Computed values

Rb2Au3TlAs2 [R-3m] by r2SCAN+rVV10 -> magnetic moment 0.00 μB per formula unit
Al8Ir2W [Immm, #71] by r2SCAN meta-GGA -> magnetic moment 0.00 μB/formula unit
V2AgLaO6 [P4/mmm, #123] by DFT (PBEsol) (remark: another spin order may be lower) -> magnetic moment 1.79 μB/formula unit
Ni5Ge [Cmme, #67] by r2SCAN meta-GGA (remark: other calculations of this phase find no net moment) -> total magnetic moment 1.81 μB/formula unit
CrGaF6 [R-3] by r2SCAN meta-GGA -> total spin moment per formula unit 3.00 μB
Fe3Co3Mg2C2 [P-4m2, #115] by LAK (remark: another spin order may be lower) -> magnetic moment per formula unit 11.43 μB
La2BrCl2 [C2/m, #12] by r2SCAN meta-GGA -> magnetic moment per formula unit 0.00 μB
BiZr5 [R32, #155] by r2SCAN meta-GGA -> net magnetic moment 0.00 μB/formula unit